Calculated properties

At the r²SCAN level, BaScO4B (space group P-6) shows a magnetic moment of 0.0 μB per atom.
At the r²SCAN level, CuLi3Na2O4 (space group C2/m) shows a magnetic moment of 0.0 μB per atom.
At the GGA-PBE level, MnReB4 (space group P-6m2) shows a magnetic moment of 0.0 μB per atom.
At the r²SCAN level, Ga2PdCa (space group Cmcm) shows a magnetic moment of 0.0 μB per atom.
At the r²SCAN level, ZrTiNbAs (space group I-4) shows a magnetic moment of 0.0 μB per atom.
At the r2SCAN+rVV10 level, NH4GeH2Cl (space group P-1) shows a magnetic moment of 0.0 μB per atom.
According to r²SCAN, RuNbTi2 (space group Fm-3m) (remark: the magnetic order is undecided) has a magnetic moment of 0.1 μB per atom.
According to r²SCAN, CuZrGeAs (space group P4/nmm) has a magnetic moment of 0.0 μB per atom.
According to r²SCAN, Ni3Ge (space group Pm-3m) (lattice parameters set to Ni3Sn values) has a magnetic moment of 0.0 μB per atom.
At the r²SCAN level, MoLiNaO4 (space group Imma) shows a magnetic moment of 0.0 μB per atom.
At the HSE06 level, AgO (space group P4_2/mmc) shows a magnetic moment of 0.0 μB per atom.
At the GGA-PBEsol level, BiPbZr6 (space group Pm-3) shows a magnetic moment of 0.0 μB per atom.
At the HSEsol level, ScCuSrS3 (space group P2_1/m) shows a magnetic moment of 0.0 μB per atom.
According to r2SCAN+rVV10, Hg2BiTlTe4 (space group P-3m1) has a magnetic moment of 0.0 μB per atom.
At the r²SCAN level, La2Th (space group R-3m) shows a magnetic moment of 0.0 μB per atom.
At the r2SCAN+rVV10 level, VBr2 (space group P312) shows a magnetic moment of 0.3 μB per atom.
According to GGA-PBE, Re2Ti (space group I4/mmm) has a magnetic moment of 0.0 μB per atom.
At the r²SCAN level, La2MgZrO6 (space group Fm-3m) shows a magnetic moment of 0.0 μB per atom.
According to HSE06, NaSiBO4 (space group I-4) has a magnetic moment of 0.0 μB per atom.
At the r²SCAN level, Cu2CsF7 (space group Pmma) shows a magnetic moment of 0.0 μB per atom.
According to r2SCAN+D4, SbCl3 (space group Pnma) has a magnetic moment of 0.0 μB per atom.
At the r²SCAN level, Al4Cu2CoFe2 (space group I4/mmm) shows a magnetic moment of 0.0 μB per atom.
At the r2SCAN+rVV10 level, Pt2PdRb2Te4 (space group Fmmm) shows a magnetic moment of 0.0 μB per atom.
At the r²SCAN level, Cu3LiS8 (space group R-3) shows a magnetic moment of 0.0 μB per atom.
At the r2SCAN+rVV10 level, Li2KAs (space group Pmmn) shows a magnetic moment of 0.0 μB per atom.
According to r2SCAN+U, Co3O4 (space group Fdd2) (remark: the magnetic order is undecided) has a magnetic moment of 0.0 μB per atom.
According to GGA-PBE, Pt2Re (space group I4/mmm) has a magnetic moment of 0.0 μB per atom.
According to GGA-PBEsol, collapsed tetragonal Fe2CaAs2 has a magnetic moment of 0.0 μB per atom.
At the r2SCAN+rVV10 level, Cu2GdI5 (space group I4/m) shows a magnetic moment of 0.0 μB per atom.
At the r2SCAN+rVV10 level, CaO shows a magnetic moment of 0.0 μB per atom.
At the r²SCAN level, MnNiGe (space group R3m) shows a magnetic moment of 1.2 μB per atom.
According to vdW-DF3-opt2, SnCaS2 (space group I4_1/amd) has a magnetic moment of 0.0 μB per atom.